First-principles data

Crystal, Symmetry, Case, Method, Remark, Result
AgPtZn4, C2/m, -, r2SCAN, -, nearest neighbours (Zn–Zn) 2.63 Å; nearest neighbours (Pt–Zn) 2.65 Å; nearest neighbours (Ag–Zn) 2.74 Å
BiNbO4, P-1, "bismuth vacancy, Wyckoff position 2i (0.22, 0.17, 0.13), at the chemical potential limit that most favours the defect", r2SCAN with HSE06 band edges, further charges may be stable, formation energy with Fermi level at valence band top (charge +3) 2.98 eV; formation energy with Fermi level at valence band top (charge +2) 2.58 eV; formation energy with Fermi level at valence band top (charge +1) 2.88 eV; formation energy with Fermi level at valence band top (charge 0) 4.54 eV; formation energy with Fermi level at valence band top (charge -3) 7.01 eV
HgIn4P4S, R3m, at 600 K, r2SCAN+rVV10, -, cubic forces at classical thermal displacements percent of harmonic 26; four phonon percent of heat carrying phonons scattering 37; tunnelling percent of conductivity 5
CdCu2S2Se2Sn, Fmm2, -, SevenNet-0 (machine-learned potential), -, lowest optical phonon at the zone centre (negative if imaginary) 48.29 cm⁻¹
Au2Pd3Sn2, R-3m, -, r2SCAN, -, permittivity at 633 nm (ε1) -2.8; permittivity at 633 nm (ε2) 13
C13H10N4O5, C2, -, r2SCAN+D3(BJ)-ATM, doubtful, hole mass (harmonic mean over directions) 3.853 m_e
As2Ba2Se5, Ima2, -, r2SCAN+rVV10, -, mean Bader charge (Ba) 1.49 e; mean Bader charge (As) 0.50 e; mean Bader charge (Se) -0.79 e
KNaOsCl6, P312, -, HSE06, -, calculated band gap 1.63 eV
AlBiCa2O6, P21/c, absolute temperature 600 K, r2SCAN, -, cubic forces at classical thermal displacements percent of harmonic 22; four phonon percent of heat carrying phonons scattering 14; tunnelling percent of conductivity 29
Hf2InN, R3m, -, MACE-MPA-0 (machine-learned potential), without LO-TO splitting, highest zone-center phonon frequency 366 cm⁻¹
Au3Ga2In2, C2/m, -, r2SCAN, -, volume 20.8 Å³ per atom
Bi2MgS4, C2/m, p-type conduction, r2SCAN+SOC, -, Seebeck coefficient at 300 K (doping 1e+18 per cm³) 584 μV/K; Seebeck coefficient at 300 K (doping 1e+19 per cm³) 387 μV/K; Seebeck coefficient at 300 K (doping 1e+20 per cm³) 198 μV/K; Seebeck coefficient at 300 K (doping 1e+21 per cm³) 50 μV/K